Formula & Space group & Functional & Result \\
\hline
elpasolite-type Cs$_2$AgInF$_6$ & - & HSEsol & cell volume V 727.6 Å³; number of formula units Z 4 \\
CaPtH₄ & #71 & PET-OMat-S+D3(BJ) (machine-learned potential) & unit cell volume 123.6 Å³; number of formula units Z 2 \\